Simulation summary

Task: estimate the r2SCAN result for Ti$_{3}$Al$_{2}$N$_{5}$ (C2/m).
Answer: conventional cell volume (20 atoms) 180.9 Å³ and volume per atom 9.046 Å³

Q: What does r2SCAN+rVV10 give for Tl3TaS4 (I-43m)?
A: The unit cell volume is 448.2 Å³, the number of formula units Z is 2 and the volume per atom is 28.01 Å³.

Q: What does LDA give for LuGaO3 (R3c)?
A: The cell volume (hexagonal axes, 30 atoms) is 325.4 Å³.

Q: What does r2SCAN+rVV10 give for SnInBiSe (P3m1)?
A: The unit cell volume (Z = 1) is 132.6 Å³ and the volume per atom is 33.15 Å³.

Q: What does r2SCAN give for ScSeS (P$\bar{1}$)?
A: The volume of the conventional unit cell is 128.8 Å³, the number of formula units Z is 2 and the volume per atom is 21.47 Å³.

Task: estimate the PBEsol result for VCo$_{3}$Ni$_{2}$ (C2/m) (remark: doubtful).
Answer: unit cell volume (12 atoms) 126.3 Å³

Task: estimate the HSE06 result for TiNb$_{2}$Mo$_{3}$ (Cmmm).
Answer: cell volume 194.2 Å³, number of formula units Z 2 and volume per atom 16.18 Å³

Q: What does PBE give for I (I41/amd)?
A: The cell volume V (8 atoms) is 355.4 Å³.

Q: What does PBEsol give for Hf$_{2}$TiSiO$_{8}$ (P2/m)?
A: The volume of the unit cell is 128.7 Å³ and the number of atoms in the cell is 12.

Q: What does HISS give for Nb$_{7}$Co (Im$\bar{3}$m)?
A: The unit-cell volume is 274.9 Å³ and the number of atoms in the cell is 16.

Task: estimate the PBE result for Pd$_{2}$ZnH$_{2}$ (I4/mmm).
Answer: cell volume 102.1 Å³, number of atoms in the cell 10 and volume per atom 10.21 Å³

Q: What does r2SCAN give for Li2CdGeS2Se2 (C2)?
A: The cell volume (16 atoms) is 364.1 Å³ and the volume per atom is 22.76 Å³.

Q: What does r2SCAN give for WN$_{2}$ (P$\bar{6}$m2)?
A: The volume of the conventional unit cell (3 atoms) is 28.55 Å³ and the volume per atom is 9.517 Å³.

Task: estimate the GFN1-xTB (tight binding) result for GeSi5 (C2/m).
Answer: conventional cell volume (Z = 4) 536.7 Å³

Task: estimate the PET-OMAD-S (machine-learned potential) result for InGa$_{3}$Sb$_{2}$P$_{6}$ (P$\bar{4}$m2).
Answer: unit cell volume (12 atoms) 286.0 Å³

Task: estimate the rVV10 result for As$_{3}$PSe$_{6}$ (Pm).
Answer: cell volume V (Z = 1) 244.9 Å³ and volume per atom 24.49 Å³